Formula & Space group & Method & Result \\
\hline
Hf$_3$O$_8$W & P2/m, No. 10 & PBEsol & cell volume 145.2 Å³; number of formula units Z 1 \\
Ca$_2$CuO$_3$ & Pmmm, No. 47 & r2SCAN & cell volume 149.5 Å³; number of atoms in the cell 12 \\
RbK2ScBr6 & R3 & PBEsol & cell volume (hexagonal axes, Z = 3) 1104 Å³ \\
CuPt$_2$ & Pnma, No. 62 & PBEsol & cell volume (12 atoms) 167.7 Å³ \\
Bi$_2$CuK$_5$ & R-3m, No. 166 & PBEsol+D3(BJ) & cell volume (hexagonal axes) 807.7 Å³; number of formula units Z 3 \\
Ag$_3$FrS$_2$ & P-3m1, No. 164 & HSE06 & cell volume (6 atoms) 207.1 Å³ \\
cubic AlAs & - & revPBE & cell volume 191.1 Å³; number of formula units Z 4 \\
Ba$_2$LaMoO$_6$ & C2/m, No. 12 & r2SCAN+U & cell volume (20 atoms) 319.8 Å³ \\
Zr3GeO8 & I-42m & MACE-MPA-0 (machine-learned potential) & cell volume 273.9 Å³; number of formula units Z 2 \\
La$_{10}$O$_3$Si$_8$ & P6/mmm, No. 191 & r2SCAN & cell volume 488.7 Å³; number of formula units Z 1 \\
GaS & Pnnm, No. 58 & SevenNet-l3i5 (machine-learned potential) & cell volume 189.3 Å³; number of formula units Z 4 \\
VRh8Pt2 & P-1 & r2SCAN & cell volume 153.0 Å³; number of atoms in the cell 11 \\
CrSi & P2$_1$2$_1$2$_1$, No. 19 & r2SCAN & cell volume 94.71 Å³; number of atoms in the cell 8 \\
MgGeO3 & C2/m & RPBE & cell volume (20 atoms) 238.1 Å³ \\
K$_2$Pd$_3$S$_4$ & Fmmm, No. 69 & r2SCAN+rVV10 & cell volume (36 atoms) 819.7 Å³ \\
NbO$_6$TaTi & C2/m, No. 12 & PBEsol & cell volume 406.3 Å³; number of atoms in the cell 36 \\